1. Al3PAs2 in Cmc21: DFT (r2SCAN) unit cell volume 529.7 Å³, number of formula units Z 4
2. CdZn₃O₄ (cadmium zinc oxide) in Pm: DFT (PBE) volume of the unit cell 107.7 Å³, number of formula units Z 1
3. MoO3 in P6/mmm: r2SCAN+SOC unit cell volume (Z = 1) 42.33 Å³
4. Zn₂SSe in P3m1: DFT (r2SCAN) volume of the unit cell 83.88 Å³, number of formula units Z 1
5. KPrF₄ (potassium praseodymium fluoride) in Pnma: r2SCAN+rVV10 unit cell volume (Z = 4) 362.2 Å³
6. intermetallic AuCu₂Sn₃ in P3̄m1: DFT (PBE) cell volume 252.8 Å³, number of formula units Z 2
7. Mn₅Si₃O₁₂ garnet: DFT (PBE) unit-cell volume (160 atoms) 1701 Å³
8. intermetallic Ba₁₂Pt₂Au₅ in C2/m: DFT (r2SCAN) volume of the conventional unit cell (38 atoms) 1689 Å³
9. BaSrRu₂O₆ (barium strontium ruthenium oxide) in Fm3̄m: MACE-MPA-0 (machine-learned potential) unit-cell volume 521.0 Å³, number of formula units Z 4
10. intermetallic NbRhCoAg in Pmmm: DFT (PBEsol) unit-cell volume 56.32 Å³, number of formula units Z 1
11. TiIr₂O₇ (titanium iridium oxide) in P2₁: r2SCAN+rVV10 unit cell volume 881.6 Å³, number of atoms in the cell 80, volume per atom 11.02 Å³
12. intermetallic MgY₂Ag in I4̄m2: DFT (r2SCAN) volume of the unit cell 826.2 Å³, number of formula units Z 8
13. BaYAuSe₃ (barium yttrium gold selenide) in Cmcm: r2SCAN+rVV10 conventional cell volume 633.6 Å³, number of atoms in the cell 24
14. La₂YFe₃Si₆ (lanthanum yttrium iron silicide) in C2/m: DFT (r2SCAN) unit cell volume 419.9 Å³, number of atoms in the cell 24
15. SnGe₂Pb₂ in Imm2: hybrid DFT (HSE06) volume of the unit cell (Z = 4) 648.5 Å³
16. HfMo5 in Cmmm: DFT (PBEsol) unit cell volume (Z = 2) 191.8 Å³